Simulation summary

When SbTeI (orthorhombic) is measured, the density is 5.96 g/cm³ (X-ray density). When SbTeI (space group No. 12) is calculated with rev-vdW-DF2, the density is 5.87 g/cm³ and the energy above competing phases is 10 meV/atom.